Calculations on Zn2InPTe2 in Imm2 with HSE06 yield a computed band gap of 1.8 eV. With PBEsol, we obtain for Zn-site Ni (NiZn) (next to 4 Au and 4 Zn) in intermetallic ZrAuZn2 in F-43m (site fraction 1/16) a substitution energy of -0.2 eV. With r²SCAN, we obtain for the (310) surface of epsilon-Ti2N in P42/mnm a surface energy of 2.6 J/m2. With r2SCAN+rVV10 shifted to the HSE06 gap, we obtain for C8H12Cl4FeN6 in P-1 a refractive index at long wavelengths of 2.03, an electronic permittivity of 4.14, a birefringence at long wavelengths of 0.626, a birefringence at 589 nm of 2.106 and an onset of direct absorption at 1 per μm of 1.80 eV.